Simulation summary

| formula | functional | remark | log10 of the doping limit per cm³ |
|---|---|---|---|
| crystal of SnS with sodium doping of 10^20.1 per cm³, thermally annealed at 275 °C following 400 °C growth at anion share 1 under hydrogen at 10^−2.5 bar | VASP (PBEsol) | hydrogen from H2 or its compound with the anion, whichever gives it the lower chemical potential; in holes, at the solubility limit | 20.31 |